r²SCAN predicts that La2PtGa7 in P4mm has a reflectance (450 nm) of 59 %, a reflectance (550 nm) of 59 %, a reflectance (633 nm) of 60 % and a reflectance (650 nm) of 60 %.

r²SCAN + SOC predicts that AlCuSe4Zn2 in I-42m has a undoped Seebeck coefficient (900 K) of -660 μV/K.

r²SCAN with HSE06 band edges predicts that Nb-site W in ClNbO8Pb2Se2 in P2_1 (remark: further charges may be stable) has a unpaired electrons (charge +1) of 0.00 and a unpaired electrons (charge 0) of 1.

r²SCAN gives Au4Si2Y in Cmmm a plasma frequency of 5.59 eV, a rms Fermi velocity of 8.77 ×10⁵ m/s, a resistivity times mean free path of 14.6 ×10⁻¹⁶ Ω m², a lowest plasma frequency of 5.13 eV, a highest plasma frequency of 5.81 eV and a resistivity times mean free path along best axis of 13.7 ×10⁻¹⁶ Ω m².

r²SCAN gives Hf2N4Ti3 in P-3m1 a permittivity at 633 nm (ε1) of -6.3 and a permittivity at 633 nm (ε2) of 12.

HSE predicts that BiLiMn in P4/nmm (on the lattice of LiMnSb) has a density of states within about 0.2 eV of the Fermi level of 0.133 states/eV per atom, a spin polarisation near the Fermi level of -24.84 % and a largest spin moment on one atom of 4.540 μB.

r²SCAN predicts that Ca2ScSe4Y in P2/m has a wavelength (dip in reflectance) of 540 nm and a reflectance (dip in reflectance) of 6 %.

DD-RSH-CAM gives O vacancy in BaSi6ON8 in Imm2 a transition level above valence band (0/-1) of 5.49 eV, a transition level below conduction band (0/-1) of 1.24 eV, a transition level above valence band (-1/-2) of 5.71 eV and a transition level below conduction band (-1/-2) of 1.02 eV.

r²SCAN gives O7Pa2Pu in R-3m a mean Bader charge (Pa) of 3.01 e, a mean Bader charge (Pu) of 2.50 e and a mean Bader charge (O) of -1.22 e.

PET-OMat-S (machine-learned potential) predicts that InMnPd2 in Fm-3m (at 10 GPa) (remark: without LO-TO splitting) has a highest zone-center phonon of 205 cm⁻¹.

r²SCAN gives V5Rh4Ir in P4/mmm a plasma frequency of 6.00 eV, a rms Fermi velocity of 4.40 ×10⁵ m/s, a resistivity times mean free path of 6.47 ×10⁻¹⁶ Ω m², a lowest plasma frequency of 5.12 eV, a highest plasma frequency of 6.40 eV and a resistivity times mean free path along best axis of 5.55 ×10⁻¹⁶ Ω m².

r²SCAN+rVV10 with HSE06 band edges predicts that As-site Te in AsIn has a transition level above valence band (+1/0) of 0.42 eV and a transition level below conduction band (+1/0) of 0.00 eV.

HSE06 + SOC gives GaAs/Hg0.125Mg0.875S on GaAs(110) a hole barrier from the first layer into the second of 2.084 eV, a calculated first layer's gap of 1.304 eV and a calculated second layer's gap of 3.422 eV.

r²SCAN predicts that a (1 0 0)-oriented surface of AgCr2S4 in Fd-3m (a half layer of Ag termination above 2 S) has a mean surface energy of 0.67 J/m² and a mean tensile surface stress averaged over directions of 0.4 N/m.

r²SCAN shifted to the HSE06 gap + SOC gives BrHITl in R3m a refractive index at long wavelengths of 1.94, an electronic permittivity of 3.78, a refractive index at 589 nm of 2.04, a birefringence at long wavelengths of 0.208, a birefringence at 589 nm of 0.234 and a Abbe number of 13.

r²SCAN+rVV10 and r²SCAN gives Ag2BeSe4Sn in I-4 a strongest Raman line of 199 cm-1, a strongest Raman line percent of area of 34, a strongest Raman line efficiency of 15000 ×10⁻⁹ per cm per sr, a total Raman efficiency of 45000 ×10⁻⁹ per cm per sr and a mean electronic permittivity of 8.28.